DFT results

According to DFT (r2SCAN), MoPd8 [I4/mmm] has an energy above the convex hull of 0.0 meV per atom, an atomization energy per atom of 4.36 eV/atom, a N(E_F) of 0.80 per eV per atom, a γ_band of 16.92 mJ/(mol K²) and a theoretical density of 11.76 g cm⁻³.
According to DFT (r2SCAN), Sc3Ti4 [P63/m] has an energy above the convex hull of 83 meV per atom, an atomization energy per atom of 4.32 eV/atom, a N(E_F) of 0.93 per eV per atom, a γ_band of 15.40 mJ/(mol K²) and a theoretical density of 3.82 g cm⁻³.
According to r²SCAN+rVV10, Ba3Sn2N2 [P21/m] has an energy above the convex hull of 72 meV per atom, an atomization energy per atom of 4.06 eV/atom, a N(E_F) of 0.18 per eV per atom, a γ_band of 2.94 mJ/(mol K²), a theoretical density of 5.62 g cm⁻³ and a formation energy with SOC of -0.751 eV/atom.
According to DFT (r2SCAN), BaInSn [P-6m2] has an energy above the convex hull of 57 meV per atom, an atomization energy per atom of 3.21 eV/atom, a N(E_F) of 0.49 per eV per atom, a γ_band of 3.45 mJ/(mol K²), a theoretical density of 5.79 g cm⁻³ and a formation energy with SOC of -0.649 eV/atom.
According to DFT (r2SCAN), ZrPdCuAl [P63mc] has an energy above the convex hull of 28 meV per atom, an atomization energy per atom of 4.93 eV/atom, a N(E_F) of 0.64 per eV per atom, a γ_band of 6.00 mJ/(mol K²) and a theoretical density of 7.35 g cm⁻³.
At the DFT (r2SCAN) level, BaCa2LaCo [P4/mmm] shows an energy above the convex hull of 121 meV per atom, an atomization energy per atom of 2.88 eV/atom, a N(E_F) of 0.55 per eV per atom, a γ_band of 6.45 mJ/(mol K²) and a theoretical density of 3.70 g cm⁻³.
According to DFT (r2SCAN), Sr3Pt8In [R3m] has an energy above the convex hull of 13 meV per atom, an atomization energy per atom of 5.27 eV/atom, a N(E_F) of 0.37 per eV per atom, a γ_band of 10.4 mJ/(mol K²), a theoretical density of 13.82 g cm⁻³ and a formation energy with SOC of -0.792 eV/atom.
According to DFT (r2SCAN), La12Ge6C [R-3] has an energy above the convex hull of 73 meV per atom, an atomization energy per atom of 4.80 eV/atom, a N(E_F) of 0.90 per eV per atom, a γ_band of 40.1 mJ/(mol K²) and a theoretical density of 5.98 g cm⁻³.
At the DFT (r2SCAN) level, Ta2FeCo3 [R-3m] shows an energy above the convex hull of 109 meV per atom, an atomization energy per atom of 5.89 eV/atom, a N(E_F) of 0.92 per eV per atom, a γ_band of 13.08 mJ/(mol K²), a theoretical density of 12.6 g cm⁻³ and a formation energy with SOC of -0.105 eV/atom.
At the DFT (r2SCAN) level, Ca3MgAg4 [P4/mmm] shows an energy above the convex hull of 44 meV per atom, an atomization energy per atom of 2.67 eV/atom, a N(E_F) of 0.51 per eV per atom, a γ_band of 9.68 mJ/(mol K²) and a theoretical density of 5.12 g cm⁻³.
At the r²SCAN+U+rVV10 level, Fr3Co2Cl8 [R-3m] shows an energy above the convex hull of 45 meV per atom, a N(E_F) of 0.67 per eV per atom, a γ_band of 20.4 mJ/(mol K²), a theoretical density of 4.18 g cm⁻³ and a formation energy with SOC of -1.537 eV/atom.
According to DFT (r2SCAN), Ti4FeAl2O [P-3m1] has an energy above the convex hull of 182 meV per atom, an atomization energy per atom of 5.02 eV/atom, a N(E_F) of 0.73 per eV per atom, a γ_band of 13.76 mJ/(mol K²) and a theoretical density of 4.67 g cm⁻³.